Computed values

At the DFT-r2SCAN level, BaPdScS3 (Cmcm) (remark: metallic, and in good metals electrons carry most of the heat) shows a longitudinal sound speed of 4.48 km/s, a transverse sound speed of 2.29 km/s, a mean sound speed of 2.56 km/s, a Debye temperature of 272 K and a minimum lattice thermal conductivity of 0.64 W/(m K).